Computed values

When rock-salt hafnium nitride in Fm-3m, #225 is calculated with rev-vdW-DF2, the unit cell volume (Z = 4) is 91.73 Å³. When rhombohedral barium cobalt oxide (BaCo₄O₈) in R-3, #148 is calculated with r2SCAN+U, the volume of the conventional unit cell (hexagonal axes, 39 atoms) is 467.2 Å³ and the volume per atom is 11.98 Å³. We ran GFN1-xTB (tight binding) on spinel zinc gallate in Fd-3m, #227 and found that its unit-cell volume (Z = 8) is 654.4 Å³. We ran DFT-r2SCAN on Ti2CrIr in Fm-3m and found that its volume of the unit cell (16 atoms) is 230.7 Å³ and its volume per atom is 14.42 Å³. We ran DFT-PBE on perovskite-type Sc₃BIn and found that its cell volume is 103.1 Å³ and its number of formula units Z is 1. When Sn4S4SeTe3 in P3m1 is calculated with rev-vdW-DF2, the unit cell volume is 320.7 Å³, the number of formula units Z is 1 and the volume per atom is 26.72 Å³. We ran PBEsol+D3(BJ) on tetragonal AlBP₂ in P-4m2, #115 and found that its volume of the unit cell (Z = 1) is 61.39 Å³. We ran DFT-r2SCAN on tetragonal magnesium gold oxide (MgAu₂O₄) in I4₁/a, #88 and found that its cell volume (Z = 4) is 331.5 Å³ and its volume per atom is 11.84 Å³. We ran r2SCAN+rVV10 on monoclinic Mn(SeO₃)₂ (manganese(IV) selenite) in P2₁/c, #14 and found that its conventional cell volume is 243.0 Å³ and its number of atoms in the cell is 18. We ran DFT-r2SCAN on tetragonal Cr₃MnSn₂ intermetallic in P4mm, #99 and found that its unit cell volume is 84.04 Å³, its number of atoms in the cell is 6 and its volume per atom is 14.01 Å³. We ran DFT-r2SCAN on Y2AuGaO5 in P31m and found that its unit cell volume is 380.4 Å³ and its number of atoms in the cell is 27. We ran r2SCAN+U on monoclinic rubidium vanadium oxide (RbV₃O₆) in C2/m, #12 and found that its conventional cell volume (20 atoms) is 302.8 Å³ and its volume per atom is 15.14 Å³. When Ti2Ni2SiGe in P21/m is calculated with DFT-r2SCAN, the cell volume is 160.0 Å³ and the number of formula units Z is 2. When TaV3Pd4 in Amm2 is calculated with PET-OMAD-S (machine-learned potential), the conventional cell volume (Z = 2) is 230.8 Å³ and the volume per atom is 14.43 Å³. When Cu2Al2SeS3 in C2 is calculated with MACE-MPA-0 (machine-learned potential), the cell volume (16 atoms) is 314.0 Å³. We ran DFT-r2SCAN on Na7InS3 in I4/mmm and found that its volume of the conventional unit cell is 1042 Å³ and its number of formula units Z is 4. We ran DFT-r2SCAN on trigonal Rh₂In₃ intermetallic in P-3m1, #164 and found that its cell volume V (Z = 1) is 95.82 Å³ and its volume per atom is 19.16 Å³. We ran DFT (LDA) on trigonal TiS₂ (titanium disulfide) in P-3m1, #164 and found that its cell volume V (3 atoms) is 52.16 Å³ and its volume per atom is 17.39 Å³. We ran DFT-r2SCAN on triclinic Ru₄SbAs₃S₄ in P1, #1 and found that its cell volume V (12 atoms) is 202.6 Å³ and its volume per atom is 16.88 Å³. We ran DFT-PBEsol on cubic Ba₃NBi in Pm-3m, #221 and found that its cell volume V is 167.6 Å³, its number of formula units Z is 1 and its volume per atom is 33.52 Å³. We ran DFT-r2SCAN on orthorhombic V₄W₃Al intermetallic in Pmmm, #47 and found that its unit cell volume is 115.1 Å³ and its number of atoms in the cell is 8. We ran r2SCAN+rVV10 on monoclinic TlHI₂ in P2₁/c, #14 and found that its unit cell volume (Z = 4) is 547.7 Å³. When tetragonal mercury tungsten nitride (Hg₃WN₄) in I-42m, #121 is calculated with DFT-r2SCAN, the cell volume is 258.4 Å³ and the number of formula units Z is 2. We ran r2SCAN+rVV10 on Hf7ZrO16 in P1 and found that its volume of the unit cell (24 atoms) is 265.7 Å³ and its volume per atom is 11.07 Å³. We ran DFT-r2SCAN on Y3ScS8 in P1 and found that its unit cell volume (12 atoms) is 265.9 Å³. We ran DFT-PBEsol on rhombohedral lead tin selenide (Pb₄Sn₃Se₇) in R3m, #160 and found that its unit cell volume (hexagonal axes) is 1153 Å³ and its number of formula units Z is 3. We ran DFT-PBEsol on Ca2AsP5 in Cm and found that its unit cell volume (16 atoms) is 316.1 Å³. We ran DFT-r2SCAN on orthorhombic strontium cobalt phosphide (Sr₅CoP₄) in Pnma, #62 and found that its unit-cell volume is 1064 Å³ and its number of atoms in the cell is 40. We ran r2SCAN+rVV10 on CuP10 in P-1 and found that its unit cell volume is 889.7 Å³ and its number of formula units Z is 4. When orthorhombic AgGaTe₂ (silver gallium telluride) in Amm2, #38 is calculated with DFT-r2SCAN, the conventional cell volume (32 atoms) is 997.4 Å³ and the volume per atom is 31.17 Å³. When rhombohedral Ga₄AsBi₃ in R3m, #160 is calculated with DFT (LDA), the conventional cell volume (hexagonal axes, 24 atoms) is 697.4 Å³. We ran BLYP on orthorhombic cesium mercury sulfide (Cs₂Hg₃S₄) in Ibam, #72 and found that its unit cell volume (36 atoms) is 1249 Å³.